Simulation summary

We ran GGA-PBEsol on Ac3Bi2Te (space group Immm) and found that its volume of the conventional unit cell is 458.6 Å³, its number of atoms in the cell is 12 and its volume per atom is 38.22 Å³.